With rVV10, we obtain for GaAl3N3Bi in #156 a unit cell volume (8 atoms) of 122.8 Å³ and a volume per atom of 15.35 Å³.